lithium aluminum disulfide (#1), P_S center by the study of a defect (r²SCAN, against HSE06's band edges) -> energy of formation of the defect with the Fermi energy at the gap centre, in the growth limit that favours it 0.62 eV
Li₂HfI₆ (#148), Te_I center by the study of a defect (r²SCAN+rVV10, against HSE06's band edges) -> energy of formation of the defect with the Fermi energy at the gap centre, in the growth limit that favours it 1.38 eV, emission peak energy 1.08 eV, classical capture barrier 0.43 eV